Computed values

## C<sub>14</sub>H<sub>24</sub>N<sub>2</sub>NiO<sub>15</sub>P<sub>4</sub> in C2/c
HSE06+SOC results
net magnetization: 0.03 μB/atom

## Ba<sub>2</sub>AgPtO<sub>6</sub> in I4/m
r2SCAN results
net magnetization: 0.29 μB/atom

## Fe<sub>5</sub>Al<sub>3</sub> in Im-3m
r2SCAN results
net magnetization: 1.50 μB/atom

## MgNi<sub>3</sub>B in Pm-3m
r2SCAN results
net magnetization: 0.11 μB/atom

## CaTi<sub>2</sub>O<sub>4</sub> in Pmmn
r2SCAN+U results
net magnetization: 0.00 μB/atom

## TiV<sub>2</sub>Pd<sub>9</sub> in P4/mmm
r2SCAN results
net magnetization: 0.00 μB/atom

## Mg<sub>5</sub>FeO<sub>6</sub> in C2/m
r2SCAN+U results
net magnetization: 0.00 μB/atom

## NbNiCo<sub>4</sub> in F-43m, on the lattice of NbIrCo4
HSEsol results
net magnetization: 1.14 μB/atom

## Ti<sub>4</sub>NbCo in P4/mmm
r2SCAN results
net magnetization: 0.07 μB/atom

## delafossite CuCrO<sub>2</sub>
r2SCAN+U results
net magnetization: 0.00 μB/atom

## columbite-(Mn) (MnNb<sub>2</sub>O<sub>6</sub>)
HSE06+D3 results
remark: D3 may have made this false; in its own antiferromagnetic order
net magnetization: 0.00 μB/atom

## Y<sub>5</sub>CoRh<sub>4</sub> in P4/mmm
r2SCAN results
net magnetization: 0.06 μB/atom

## Tl<sub>3</sub>BiTe in P2<sub>1</sub>/m
r2SCAN results
net magnetization: 0.00 μB/atom

## Rb2KWS4 in I-4
r2SCAN+rVV10 results
net magnetization: 0.00 μB/atom

## GaAsO<sub>4</sub> in Pna2<sub>1</sub>
r2SCAN results
net magnetization: 0.00 μB/atom

## CuFeS<sub>2</sub> in I-4, +4.5% uniaxial strain along [001], other dimensions held
r2SCAN results
net magnetization: 0.00 μB/atom

## Np<sub>2</sub>O<sub>4</sub>F in R-3m
r2SCAN results
net magnetization: 0.71 μB/atom

## Y<sub>3</sub>NiSe<sub>2</sub> in Immm
r2SCAN results
net magnetization: 0.00 μB/atom

## K3NaCd2F9 in P-3m1
r2SCAN results
net magnetization: 0.07 μB/atom

## MnCo<sub>2</sub> in I4/mmm
r2SCAN results
net magnetization: 2.37 μB/atom

## Y3Co2Ga9 in Immm
r2SCAN results
net magnetization: 0.00 μB/atom

## Sc<sub>5</sub>Rh<sub>2</sub> in C2/c
r2SCAN results
net magnetization: 0.00 μB/atom

## V<sub>2</sub>O<sub>3</sub> in P-1
r2SCAN+U results
net magnetization: 0.00 μB/atom

## La6MgZn in I4/mmm
r2SCAN results
net magnetization: 0.00 μB/atom

## Cs2RbUBr8 in P2/m
r2SCAN+rVV10 results
net magnetization: 0.08 μB/atom

## MgCr<sub>2</sub>(PO<sub>4</sub>)<sub>2</sub> in P-1
r2SCAN+U results
net magnetization: 0.00 μB/atom

## FeCl<sub>2</sub>F<sub>6</sub> in R-3, at 1.5 GPa
rev-vdW-DF2 results
net magnetization: 0.22 μB/atom

## U<sub>2</sub>ReGe<sub>10</sub> in P4/mmm
r2SCAN results
net magnetization: 0.00 μB/atom

## Mg5Zn2NiTe8 in Imm2
r2SCAN results
net magnetization: 0.00 μB/atom

## Cr2Ru2O11 in R-3c
r2SCAN+U+rVV10 results
net magnetization: 0.00 μB/atom

## rocksalt CrN
r2SCAN results
remark: not the ground state
net magnetization: 1.47 μB/atom

## NiZrGeAs in P4/nmm, at 4 GPa
LDA results
net magnetization: 0.00 μB/atom